Simulation summary

compound  space group  theory  electron density-of-states effective mass [m0]  effective density of states for electrons at T = 300 K [cm^-3]  splitting between the lowest and second-lowest conduction bands [eV]  effective mass of holes [m0]  mdh* [m0]  effective DOS Nv (T = 300 K) [cm^-3]
Fr2KSmF6  Fm-3m, #225  r2SCAN meta-GGA  0.42  6.9e+18  1.68  4.6  34  5e+21
SiTeI  C2/m, #12  r²SCAN+rVV10  0.38  6e+18  0.20  0.58  0.80  1.8e+19